Calculated properties

Q: What does DFT (r2SCAN) give for Ba2MgCdZn2Se6 (space group C2/m)?
A: The conventional cell volume (24 atoms) is 623.4 Å³.

Q: What does PET-OMat-S (machine-learned potential) give for Ti2NiCu intermetallic (space group P4/mmm)?
A: The conventional cell volume is 56.13 Å³, the number of formula units Z is 1 and the volume per atom is 14.03 Å³.

Q: What does DFT (PBEsol) give for Nb4RuIrCo6 intermetallic (space group P2/m)?
A: The conventional cell volume (Z = 1) is 156.2 Å³.

Q: What does DFT (r2SCAN) give for MgTiRhZn intermetallic (space group F-43m)?
A: The conventional cell volume (16 atoms) is 242.1 Å³.

Task: estimate the rVV10 result for PbGeF4 (space group P21).
Answer: conventional cell volume (Z = 2) 188.1 Å³

Task: estimate the r2SCAN+U+rVV10 result for TlMnO(OH)3 (space group P-1).
Answer: conventional cell volume (18 atoms) 180.5 Å³ and volume per atom 10.03 Å³

Q: What does DFT (r2SCAN) give for yttrium nickel carbide (YNiC2) (space group Amm2)?
A: The conventional cell volume (8 atoms) is 96.88 Å³.

Q: What does DFT (r2SCAN) give for Ag2BrCl (space group P4/mmm)?
A: The conventional cell volume (4 atoms) is 91.20 Å³.

Task: estimate the PET-OMAD-S (machine-learned potential) result for magnesium zinc selenide (MgZnSe2) (space group P3m1).
Answer: conventional cell volume (4 atoms) 96.98 Å³

Q: What does HSE06+D3 give for alpha-Na2B4O7 (space group P-1)?
A: The conventional cell volume (Z = 4) is 570.4 Å³.

Q: What does r2SCAN+rVV10 give for TbPo (space group Fm-3m)?
A: The conventional cell volume is 249.7 Å³ and the number of formula units Z is 4.

Q: What does r2SCANh give for strontium beryllium oxide (SrBe4O5) (space group C2)?
A: The conventional cell volume (Z = 6) is 570.6 Å³ and the volume per atom is 9.510 Å³.

Task: estimate the DFT (r2SCAN) result for Ag3Cu5 (space group Cm).
Answer: conventional cell volume 221.0 Å³ and number of atoms in the cell 16

Q: What does DFT (r2SCAN) give for MnPd5 (space group P-62m)?
A: The conventional cell volume (Z = 1) is 90.00 Å³ and the volume per atom is 15.00 Å³.

Task: estimate the MS1 result for In2Al3As4Sb (space group Imm2).
Answer: conventional cell volume 531.3 Å³ and number of atoms in the cell 20

Task: estimate the DFT (r2SCAN) result for calcium peroxide (space group I4/mmm).
Answer: conventional cell volume 71.94 Å³, number of formula units Z 2 and volume per atom 11.99 Å³

Task: estimate the DFT (PBEsol) result for NbCu2CoAl2 intermetallic (space group Pmma).
Answer: conventional cell volume 155.3 Å³ and number of atoms in the cell 12

Task: estimate the MACE-MPA-0 (a learned potential that was trained on PBE), at its own relaxed structure and not DFT's result for zinc-blende mercuric selenide.
Answer: conventional cell volume 248.8 Å³ and number of formula units Z 4

Q: What does DFT (r2SCAN) give for PbS2 (space group Fd-3m)?
A: The conventional cell volume is 1268 Å³ and the number of atoms in the cell is 48.

Q: What does DFT (r2SCAN) give for CrFeAl intermetallic (space group I4mm)?
A: The conventional cell volume is 75.78 Å³, the number of formula units Z is 2 and the volume per atom is 12.63 Å³.

Task: estimate the DFT (r2SCAN) result for Ca2LaY (space group P4mm).
Answer: conventional cell volume 156.5 Å³ and number of atoms in the cell 4

Q: What does DFT (PBEsol) give for cobalt rhodium fluoride (CoRhF6) (space group R-3)?
A: The conventional cell volume (hexagonal axes) is 286.1 Å³ and the number of atoms in the cell is 24.

Task: estimate the r2SCAN0 result for potassium actinium bromide (K3AcBr6) (space group R3).
Answer: conventional cell volume (hexagonal axes, 30 atoms) 1240 Å³

Task: estimate the hybrid DFT (HSE06) result for cesium manganese fluoride (Cs3MnF7) (space group P4/mbm).
Answer: conventional cell volume (22 atoms) 452.1 Å³ and volume per atom 20.55 Å³

Q: What does MACE-MPA-0 (machine-learned potential) give for CsNa2TaSe3S (space group Cm)?
A: The conventional cell volume is 538.3 Å³ and the number of atoms in the cell is 16.

Q: What does optB88-vdW give for zirconium vanadium nitride (Zr5VN6) (space group C2/m)?
A: The conventional cell volume (24 atoms) is 283.5 Å³ and the volume per atom is 11.81 Å³.

Q: What does DFT (r2SCAN) give for scandium iron cobalt carbide (ScFeCo2C) (space group P4/mmm)?
A: The conventional cell volume is 56.35 Å³ and the number of formula units Z is 1.

Task: estimate the PBEsol+D3 result for InAl2P2As (space group I-4m2).
Answer: conventional cell volume 273.8 Å³ and number of atoms in the cell 12

Task: estimate the r2SCAN+rVV10 result for calcium aluminum carbide (CaAlC2) (space group P-1).
Answer: conventional cell volume (32 atoms) 419.8 Å³

Q: What does MS-PBEl give for AgAl5 intermetallic (space group P-3m1)?
A: The conventional cell volume (6 atoms) is 99.15 Å³ and the volume per atom is 16.53 Å³.

Q: What does r2SCAN+rVV10 give for Na3V2Mn2H12 (space group P-4)?
A: The conventional cell volume (Z = 1) is 196.5 Å³ and the volume per atom is 10.34 Å³.

Q: What does DFT (r2SCAN) give for Ni3PtGa4 intermetallic (space group R3)?
A: The conventional cell volume (hexagonal axes) is 312.0 Å³, the number of atoms in the cell is 24 and the volume per atom is 13.00 Å³.